According to r²SCAN, GdBe₃As₃ (space group R3̄, #148) has an average spin moment m_s per Gd site including the moments it induces of 7 μ_B. At the r²SCAN level, ErZnAl (space group P6₃/mmc, #194) shows a reflection dip wavelength λ_dip of 480 nm and a reflectance R(λ_dip) of 31 %.